compound & symmetry & system & method & average DOS within approximately ±0.4 eV of the Fermi level [states/eV per atom] \\
\hline
YAuBi$_2$ & P4/mmm, no. 123 & - & vdW-DF-cx & 0.491 \\
La$_2$CuP$_2$O & C2/m, no. 12 & -0.5% equibiaxial strain in (001) & SOGGA & 0.157 \\